PtNi8CuSn2 in P3m1 by DFT (r2SCAN) → formation enthalpy 0.00 eV atom⁻¹
C12H8IN3 in P-1 by r2SCAN+rVV10 → mean net atomic charge of C from Bader analysis -0.07 e, mean net atomic charge of H from Bader analysis 0.08 e, mean net atomic charge of N from Bader analysis -0.25 e, mean net atomic charge of I from Bader analysis 0.87 e
Li63Al8N8 in P3m1 by r2SCAN, from the optical spectrum → Drude plasma energy ħω_p 4.98 eV
Mg2AgIn in P4/mmm by DFT (r2SCAN) → absorption cross section per unit volume of a small sphere in water from 400 to 700 nm 8.6 μm²/μm³, absorption cross section per unit volume of a small sphere in water from 700 to 1350 nm 1.5 μm²/μm³
Ba2RhPdGa6 in R-3m by DFT (r2SCAN) → B_0 74 GPa
Sc8P3Te4Se in R-3m by DFT (r2SCAN) → B_0 81 GPa
Sc3Se2S in Immm by DFT (r2SCAN) → C11 146 GPa, C12 33.8 GPa, C13 75.6 GPa, C22 220 GPa, C23 41.6 GPa, C33 144 GPa
Sm3AgSiS7 in P6_3 by DFT (r2SCAN) → energy separation between the two highest valence bands 0.00 eV
PtIn6Si2O9 in Fm-3m by DFT (r2SCAN) → single-axis rms displacement u_rms (Pt, 0 K) 0.027 Å, single-axis rms displacement u_rms (In, 0 K) 0.036 Å, single-axis rms displacement u_rms (Si, 0 K) 0.040 Å, single-axis rms displacement u_rms (O, 0 K) 0.057 Å
MgPt3Si in Cm by DFT (r2SCAN) → mean atoms-in-molecules (AIM) basin volume for Mg 6.1 Å³, mean atoms-in-molecules (AIM) basin volume for Pt 23.0 Å³, mean atoms-in-molecules (AIM) basin volume for Si 8.2 Å³
dizirconium carbide (Zr2C) in P4_2/mnm by DFT (r2SCAN) → absorption cross section per unit volume of a small sphere in water from 400 to 700 nm 15 μm²/μm³, absorption cross section per unit volume of a small sphere in water from 700 to 1350 nm 8.9 μm²/μm³
wurtzite ZnTe in P63mc, interstitial Zn by hybrid DFT (HSE06) → transition level ε(+/2+) measured from the VBM 0.62 eV, transition level ε(+/2+) measured down from the CBM 1.72 eV, transition level ε(0/+) measured from the VBM 1.12 eV, transition level ε(0/+) measured down from the CBM 1.23 eV
Sr2PBr in R-3m, (0001) facet by r2SCAN+rVV10 (remark: may be polar) → surface energy γ 0.90 J m-2
SnO2(101)–Au(001) interface by r2SCAN+rVV10 (remark: this method failed a lab check: a work of adhesion's change between two substrates) → W_sep 1.22 J m-2, adhesion energy W_ad (capped at twice the metal's surface energy) 1.22 J m-2, equilibrium wetting angle θ_eq 97 degrees
Au4Ag4Cd in I4/mmm by MACE-MPA-0 (machine-learned potential) → lowest optical phonon frequency at Γ (imaginary shown as negative) 57.51 1/cm
C26H22Bi2Br6S4 in P-1 by r2SCAN+rVV10 shifted to the HSE06 gap → principal refractive index at 589 nm (48° from b) 1.98, refractive index at 589 nm at 32° to the c axis 2.15, refractive index at 589 nm in a direction 33° from the a axis 2.93
Pm-3m RuAl(100) deposited on I4/mmm Ca4As2O(001) by r2SCAN+rVV10 → shortest nearest-neighbour distance across the interface 2.50 Å, interface dipole 1.56 eV
Dion–Jacobson layered perovskite CsLaTa2O7 by DFT (r2SCAN) → Ta 5d electron count per atom (filled states) 2.4, tantalum 5d band centre (filled states only, valence band top at zero) -3.62 eV, O 2p electron count per atom (filled states) 4.9, oxygen 2p band centre (filled states only, valence band top at zero) -2.25 eV
Li2CdGeCl6 in R3 by r2SCAN shifted to the HSE06 gap → zero-frequency electronic refractive index 1.95, electronic dielectric constant 3.79, RI at 589 nm 2.01, Δn(λ → ∞) 0.010, birefringence value (Δn) at λ = 589 nm 0.010, Abbe value 22
CaW(PO4)2 in C2/m by r2SCAN+U → electron mass parallel to the a-axis 37 m_0
Na3TbEr2O6 in C2/m by DFT (r2SCAN) → mean net atomic charge of Na from Bader analysis 0.86 e, mean net atomic charge of Tb from Bader analysis 2.09 e, mean net atomic charge of Er from Bader analysis 2.11 e, mean net atomic charge of O from Bader analysis -1.48 e
TaWO6 in Fm-3m by DFT (r2SCAN) → C11 571 GPa, C12 57.9 GPa, C44 52.0 GPa
La4O in Pm-3m, -1.6% biaxial strain in the (110) plane by DFT (r2SCAN) → D_calc 6.906 g/cc, mean distance to the closest neighbouring atom 2.783 Å, minimum first-shell distance around O 2.558 Å, longest O bond length in the first coordination shell 2.592 Å, ε_⊥ (normal to the (110) plane) 1.034 %
Ba2AuCuAs2 in P-6m2, (11-20) facet, 8.8 Å film by hybrid DFT (HSE06) (remark: doubtful: it includes the strain energy of another functional's geometry) → surface energy γ 0.64 J m-2